vdW-DF2 gives L12 ScPt3 a volume of the unit cell (4 atoms) of 70.44 Å³.
r²SCAN gives 3R-YCuO2 a unit-cell volume (hexagonal axes) of 184.1 Å³ and a number of formula units Z of 3.